Calculated properties

Q: What does r2SCAN+rVV10 give for monoclinic La6SnTe5 [C2/m]?
A: The unit cell volume is 819.4 Å³, the number of atoms in the cell is 24 and the volume per atom is 34.14 Å³.

Task: estimate the PET-MAD-S 1.6 (machine-learned potential) result for SrSiN2 [Cmce].
Answer: unit cell volume 439.5 Å³, number of atoms in the cell 32 and volume per atom 13.74 Å³

Task: estimate the DFT (PBE) result for orthorhombic Ca2Pb [Pnma].
Answer: unit cell volume (Z = 4) 396.6 Å³

Q: What does r2SCAN+rVV10 give for BeB2S4 [I-4]?
A: The unit cell volume (Z = 2) is 196.3 Å³.

Q: What does SevenNet-l3i5 (machine-learned potential) give for tetragonal NbAs [I41md]?
A: The volume of the unit cell is 142.8 Å³, the number of atoms in the cell is 8 and the volume per atom is 17.85 Å³.

Task: estimate the r2SCAN+rVV10 result for triclinic C8H9NO5S [P-1].
Answer: unit cell volume 450.7 Å³, number of formula units Z 2 and volume per atom 9.390 Å³

Q: What does vdW-DF-cx give for almandine garnet Fe3Al2Si3O12?
A: The unit cell volume (Z = 8) is 1528 Å³.

Task: estimate the DFT (PBEsol) result for orthorhombic NbW [Cmmm].
Answer: volume of the conventional unit cell 65.72 Å³, number of atoms in the cell 4 and volume per atom 16.43 Å³

Task: estimate the DFT (r2SCAN) result for trigonal Cu2SbS4 [P-3m1].
Answer: unit-cell volume (Z = 1) 139.2 Å³

Task: estimate the vdW-DF-cx result for orthorhombic Ga3P2N [Cmc21].
Answer: unit cell volume (Z = 4) 414.6 Å³

Q: What does AM05 give for B2 CaCd [Pm-3m]?
A: The cell volume V (Z = 1) is 52.90 Å³ and the volume per atom is 26.45 Å³.

Q: What does DFT (PBEsol) give for tetragonal PdPt7Si4 [I-42m]?
A: The conventional cell volume is 366.2 Å³, the number of formula units Z is 2 and the volume per atom is 15.26 Å³.

Q: What does SCAN+rVV10 give for monoclinic ordered MgSi0.5Ge0.5O3 [C2/m]?
A: The unit cell volume (20 atoms) is 170.5 Å³.

Q: What does hybrid DFT (HSE06) give for trigonal AlGa3N2P2 [P3m1]?
A: The unit cell volume is 124.9 Å³ and the number of formula units Z is 1.

Task: estimate the DFT (r2SCAN) result for tetragonal Cr3CoNi12 [P4/mmm].
Answer: unit cell volume (16 atoms) 174.9 Å³

Q: What does r2SCAN+rVV10 give for PdTeI [P42/mmc]?
A: The unit cell volume is 351.8 Å³ and the number of atoms in the cell is 12.